First-principles data

Cs3RbOBr2 (Immm); r²SCAN+rVV10; volume of the unit cell (Z = 2) 554.7 Å³; volume per atom 39.62 Å³
D022 TaPd3 (I4/mmm); PET-OMat (a learned potential that was trained on PBE), at its own relaxed structure and not DFT's; volume of the unit cell (Z = 2) 124.6 Å³
Cd5STe4 (R3m); Stillinger-Weber (force field); volume of the unit cell (hexagonal axes) 959.9 Å³; number of formula units Z 3; volume per atom 32.00 Å³
PaPt2 (I4/mmm); r2SCAN; volume of the unit cell 118.3 Å³; number of formula units Z 2
AlAg7 (Fm-3m); r2SCAN; volume of the unit cell (32 atoms) 543.3 Å³
TaGeSb (P4/nmm); PBEsol; volume of the unit cell 112.2 Å³; number of atoms in the cell 6
HgZnSe2 (P3m1); SOGGA11; volume of the unit cell 225.4 Å³; number of formula units Z 2; volume per atom 28.17 Å³
MoSSe (P-6m2); SevenNet-0+D3(BJ) (machine-learned potential); volume of the unit cell (Z = 2) 111.6 Å³
Co6TiSi2Ge4 (P-6m2); PBE; volume of the unit cell 164.3 Å³; number of atoms in the cell 13
CrSnSeF2 (P4/mmm); r2SCAN; volume of the unit cell (5 atoms) 90.55 Å³
MoNbO4 (Cmmm); r2SCAN; volume of the unit cell 141.0 Å³; number of formula units Z 2
ordered Hg0.75Zn0.25Te (Pm); PBEsol; volume of the unit cell 262.0 Å³; number of atoms in the cell 8
MnAg4Au4Cu2 (Cm); MACE-MPA-0 (machine-learned potential); volume of the unit cell (22 atoms) 368.4 Å³
AlYGe (Cmcm); AM05; volume of the unit cell (12 atoms) 260.0 Å³; volume per atom 21.66 Å³
Cu3Zr4As8 (P-4m2); r2SCAN; volume of the unit cell (15 atoms) 265.5 Å³
GaAlBaB2O7 (R3); r2SCAN; volume of the unit cell (hexagonal axes, 36 atoms) 549.8 Å³
Co2RbF5 (Imma); PBE+U; volume of the unit cell 508.2 Å³; number of atoms in the cell 32
LiRaTeF (P4/nmm); HSE06; volume of the unit cell 209.4 Å³; number of formula units Z 2
AgCu4Zr (F-43m); r²SCAN+rVV10; volume of the unit cell (24 atoms) 329.5 Å³
In3ZnPt4Mg4 (P-43m); HISS; volume of the unit cell (12 atoms) 246.3 Å³
CuSiO3 (P4/mbm); r²SCAN+U+rVV10; volume of the unit cell 271.4 Å³; number of formula units Z 4; volume per atom 13.57 Å³
Al8AgPd2 (C2/m); r2SCAN; volume of the unit cell 351.8 Å³; number of atoms in the cell 22
IrBa3O6 (C2/m); HSE12s (remark: not the ground state); volume of the unit cell (20 atoms) 330.1 Å³
Ag2Pd3Pt (P21/m); r2SCAN; volume of the unit cell (12 atoms) 187.9 Å³
TiCrO4 (Cmmm); r²SCAN+rVV10; volume of the unit cell 119.0 Å³; number of formula units Z 2; volume per atom 9.920 Å³
Sn3Si7 (I-4m2); PBEsol; volume of the unit cell 475.3 Å³; number of formula units Z 2
Sn2NaCsSb2 (Pm); r²SCAN+rVV10; volume of the unit cell 243.9 Å³; number of formula units Z 1; volume per atom 40.65 Å³
BiAlSc2O6 (R3); PBEsol; volume of the unit cell (hexagonal axes, 30 atoms) 344.9 Å³
CaF2 (P42/mnm); r2SCAN; volume of the unit cell (Z = 2) 95.78 Å³; volume per atom 15.96 Å³
YCaNaF6 (Imm2); r2SCAN; volume of the unit cell (Z = 2) 238.3 Å³
Sn3O2 (P21/c); r²SCAN+rVV10; volume of the unit cell 1555 Å³; number of atoms in the cell 80
NiCoMnSi (F-43m); rVV10; volume of the unit cell (Z = 4) 183.9 Å³